| Formula | Symmetry | Method | Remark | Total magnetic moment [μB/formula unit] |
|---|---|---|---|---|
| C2Hf4N5NaY2 | No. 166 | r2SCAN | - | 0.00 |
| AsMnRu | No. 189 | LDA | - | 3.90 |
| FeAuNi | I4mm | r2SCAN | another spin order may be lower | 3.82 |
| AgAuCo6In4 | No. 156 | r2SCAN | another spin order may be lower | 10.17 |
| PbBi2Po2Te2 | R-3m | optB86b-vdW | - | 0.00 |
| TlNpTiCl6 | P-31c | r2SCAN+U | - | 0.00 |
| AsCuLi5Sb | No. 51 | r2SCAN+rVV10 | - | 0.00 |
| Cu5Ga2NiS8 | No. 44 | r2SCAN | - | 0.00 |
| Co5AgAl6 | Cmmm | LDA | another spin order may be lower | 1.46 |
| Bi2O2Se | I4/mmm | r2SCAN+D4 | - | 0.00 |
| MnN4YZr2 | No. 160 | r2SCAN | - | 0.00 |
| defect chalcopyrite Al2CdTe4 | No. 82 | r2SCAN+rVV10 | - | 0.00 |
| Cr7Mg5O16 | No. 20 | r2SCAN | the magnetic order is undecided | 8.00 |
| CaP2Se6Sn | No. 2 | r2SCAN | - | 0.00 |
| B2BaRu4Si2 | No. 81 | PBE | - | 0.00 |
| Pb2Te5V2 | No. 164 | PBE | another spin order may be lower | 4.17 |